Computed values

Crystal, Space group, System, Functional, Result
tetragonal Li6CoOF6, I4/mmm, -, r²SCAN+U, largest atomic moment 2.54 μB; magnetisation 0.00 T; lead of parallel spins over the best other order -76 meV per magnetic atom
tetragonal B2PSb, P-4m2, at 6 GPa, DFT-PBEsol, lowest optical phonon at the zone centre (negative if imaginary) 197.6 cm⁻¹; mean lattice thermal conductivity at 300 K 234.7 W/(m K); lattice thermal conductivity across the c axis at 300 K 269.1 W/(m K); lattice thermal conductivity along the c axis at 300 K 165.7 W/(m K); mean lattice thermal conductivity at 300 K with a single isotope of each element 310.0 W/(m K)
orthorhombic BaCo2Ge2O7, Pnma, -, DFT-r2SCAN, formation energy -1.83 eV per atom
rhombohedral Na2AgFe3O6, R-3m, -, r²SCAN+U, volume 11.2 Å³ per atom
tetragonal MgZn2Se3, I-4m2, -, PET-OMAD-S (machine-learned potential), volume 23.6 Å³ per atom
CsCaBr3, Pm-3m, temperature: 300, "PET-OMAD, anharmonic (SCPH), at 300 K (on a structure that the potential relaxed and DFT didn't)", volume at 300 K by SCPH in a learned potential 36.74 Å³ per atom
rhombohedral KMg2GaF6, R3m, -, DFT-r2SCAN, density 3.55 g/cm³; energy above competing phases 102 meV/atom; cohesive energy 4.47 eV/atom
tetragonal HfMn4P2, P42/mnm, -, DFT-r2SCAN, volume 12.9 Å³ per atom